{"formula": "Hf-Mn-Fe compound Hf₃MnFe₈", "sg": "No. 160", "xc": "r²SCAN", "Hf spin moment magnitude (with SOC) [μ_B]": 0.59, "Mn spin moment magnitude (with SOC) [μ_B]": 3.65, "total spin moment M_spin with spin–orbit coupling (SOC) [μB per formula unit]": 19.20}
{"formula": "Mn₃O₂₄P₆Sn₂V", "sg": "No. 146", "xc": "r²SCAN+U", "V spin moment magnitude (with SOC) [μ_B]": 0.80, "total spin moment M_spin with spin–orbit coupling (SOC) [μB per formula unit]": 14.00}
{"formula": "Eu2BN2I", "sg": "R-3m", "xc": "r²SCAN", "Eu spin moment magnitude (with SOC) [μ_B]": 6.67, "total spin moment M_spin with spin–orbit coupling (SOC) [μB per formula unit]": 13.96}
{"formula": "lead manganese oxide PbMn₂O₆", "sg": "No. 162", "xc": "r²SCAN+U", "Mn spin moment magnitude (with SOC) [μ_B]": 2.55}
{"formula": "YbAu3", "sg": "Pmmn", "xc": "r²SCAN", "Yb spin moment magnitude (with SOC) [μ_B]": 0.15}
{"formula": "AcVGe3", "sg": "P63/mmc", "xc": "r²SCAN", "V spin moment magnitude (with SOC) [μ_B]": 1.77}
{"formula": "Ti-Co-Sn compound Ti₅CoSn₃", "sg": "No. 193", "xc": "r²SCAN", "Ti spin moment magnitude (with SOC) [μ_B]": 0.23, "Co spin moment magnitude (with SOC) [μ_B]": 1.67, "total spin moment M_spin with spin–orbit coupling (SOC) [μB per formula unit]": 0.18}
{"formula": "rubidium thallium copper chloride RbTlCuCl₄", "sg": "No. 11", "xc": "r²SCAN+rVV10", "Cu spin moment magnitude (with SOC) [μ_B]": 0.56}
{"formula": "Co-Pt compound CoPt₃", "sg": "No. 139", "xc": "r²SCAN", "Co spin moment magnitude (with SOC) [μ_B]": 2.21, "Pt spin moment magnitude (with SOC) [μ_B]": 0.28, "total spin moment M_spin with spin–orbit coupling (SOC) [μB per formula unit]": 2.88}
{"formula": "Cr-Ni-Ir compound Cr₂NiIr₈", "sg": "No. 12", "xc": "r²SCAN", "Cr spin moment magnitude (with SOC) [μ_B]": 2.28}
{"formula": "Ni2Rh5Pt2", "sg": "C2/m", "xc": "r²SCAN", "Ni spin moment magnitude (with SOC) [μ_B]": 1.01, "Rh spin moment magnitude (with SOC) [μ_B]": 0.65, "Pt spin moment magnitude (with SOC) [μ_B]": 0.32, "total spin moment M_spin with spin–orbit coupling (SOC) [μB per formula unit]": 5.65}
{"formula": "Sc-Hf-Zr compound Sc₆Hf₃Zr", "sg": "No. 11", "xc": "r²SCAN", "Zr spin moment magnitude (with SOC) [μ_B]": 0.23}
{"formula": "Co-Rh-Pt compound CoRh₄Pt₅", "sg": "No. 47", "xc": "r²SCAN", "Co spin moment magnitude (with SOC) [μ_B]": 2.26}
{"formula": "manganese iridium oxide Mn₂IrO₆", "sg": "No. 58", "xc": "r²SCAN+U", "Mn spin moment magnitude (with SOC) [μ_B]": 2.90, "Ir spin moment magnitude (with SOC) [μ_B]": 0.53, "total spin moment M_spin with spin–orbit coupling (SOC) [μB per formula unit]": 5.07}
{"formula": "Mn-Au-Bi compound MnAu₄Bi", "sg": "No. 123", "xc": "r²SCAN", "Mn spin moment magnitude (with SOC) [μ_B]": 4.26, "total spin moment M_spin with spin–orbit coupling (SOC) [μB per formula unit]": 4.33}
{"formula": "HfTiBi", "sg": "Pnma", "xc": "r²SCAN", "Ti spin moment magnitude (with SOC) [μ_B]": 0.59}
{"formula": "radium copper oxide RaCuO₂", "sg": "No. 63", "xc": "r²SCAN+U", "Cu spin moment magnitude (with SOC) [μ_B]": 0.54}
{"formula": "Rb2WF7", "sg": "Pmn21", "xc": "r²SCAN+U", "W spin moment magnitude (with SOC) [μ_B]": 0.46, "total spin moment M_spin with spin–orbit coupling (SOC) [μB per formula unit]": 0.97}
{"formula": "francium americium telluride FrAmTe₄", "sg": "No. 125", "xc": "r²SCAN+rVV10", "Am spin moment magnitude (with SOC) [μ_B]": 6.14}
{"formula": "Li3Pa2ZrSe6", "sg": "C2/m", "xc": "r²SCAN", "Pa spin moment magnitude (with SOC) [μ_B]": 1.23, "Zr spin moment magnitude (with SOC) [μ_B]": 0.53}
{"formula": "Ni2Pt", "sg": "Pnma", "xc": "r²SCAN", "Ni spin moment magnitude (with SOC) [μ_B]": 0.91, "Pt spin moment magnitude (with SOC) [μ_B]": 0.27, "total spin moment M_spin with spin–orbit coupling (SOC) [μB per formula unit]": 1.92}
{"formula": "K4Ac3PuTe8", "sg": "R-3m", "xc": "r²SCAN+rVV10", "Pu spin moment magnitude (with SOC) [μ_B]": 4.82, "total spin moment M_spin with spin–orbit coupling (SOC) [μB per formula unit]": 4.87}
{"formula": "copper titanium tantalum oxide Cu₃Ti₂Ta₂O₁₂", "sg": "No. 12", "xc": "r²SCAN+U", "Cu spin moment magnitude (with SOC) [μ_B]": 0.69}
{"formula": "HfVAu4", "sg": "P4/mmm", "xc": "r²SCAN", "V spin moment magnitude (with SOC) [μ_B]": 2.24}
{"formula": "lithium bismuth copper oxide LiBiCu₂O₄", "sg": "No. 129", "xc": "r²SCAN", "Cu spin moment magnitude (with SOC) [μ_B]": 0.58}
{"formula": "Ni-Ir-Pt compound Ni₃Ir₂Pt₂", "sg": "No. 12", "xc": "r²SCAN", "Ni spin moment magnitude (with SOC) [μ_B]": 0.88, "Ir spin moment magnitude (with SOC) [μ_B]": 0.40, "Pt spin moment magnitude (with SOC) [μ_B]": 0.27, "total spin moment M_spin with spin–orbit coupling (SOC) [μB per formula unit]": 3.80}
{"formula": "Eu-Pt-In compound EuPtIn₄", "sg": "No. 63", "xc": "r²SCAN", "Eu spin moment magnitude (with SOC) [μ_B]": 6.80}
{"formula": "lithium neptunium nitride Li₃NpN₃", "sg": "No. 221", "xc": "r²SCAN", "Np spin moment magnitude (with SOC) [μ_B]": 1.13}
{"formula": "hafnium vanadium boride HfVB₄", "sg": "No. 71", "xc": "r²SCAN", "V spin moment magnitude (with SOC) [μ_B]": 0.73, "total spin moment M_spin with spin–orbit coupling (SOC) [μB per formula unit]": 0.74}
{"formula": "MgNiIr2B", "sg": "P4/mmm", "xc": "r²SCAN", "Ni spin moment magnitude (with SOC) [μ_B]": 0.58, "Ir spin moment magnitude (with SOC) [μ_B]": 0.18, "total spin moment M_spin with spin–orbit coupling (SOC) [μB per formula unit]": 0.95}
{"formula": "indium chromium telluride InCr₃Te₃", "sg": "No. 176", "xc": "r²SCAN", "Cr spin moment magnitude (with SOC) [μ_B]": 3.47}
{"formula": "CsNpWO6", "sg": "Imma", "xc": "r²SCAN+U", "Np spin moment magnitude (with SOC) [μ_B]": 1.68}